Hf16Ti7IrO47F [Amm2] by r2SCANh => volume of the unit cell (Z = 2) 1702 Å³
Hg3S2Te [Imm2] by r2SCAN meta-GGA => conventional cell volume (Z = 2) 347.1 Å³
Eu3(BO3)2 [C2/m] by r2SCAN meta-GGA => conventional cell volume (22 atoms) 286.9 Å³, volume per atom 13.04 Å³
AgMo [P4/nmm] by MS2 => conventional cell volume 65.28 Å³, number of atoms in the cell 4